Calculated properties

Calculations on IrLu5O12Sc (space group P1, no. 1) with r²SCAN yield a unit cell volume of 237.8 Å³ and a number of atoms in the cell of 19.